{"formula": "monoclinic Sr2SnRuO6", "sg": "#12", "xc": "GGA-PBEsol", "unit cell volume (Z = 2) [Å³]": 253.6}
{"formula": "orthorhombic Au4SnIn", "sg": "#65", "xc": "HSE", "unit cell volume [Å³]": 236.7, "number of atoms in the cell": 12}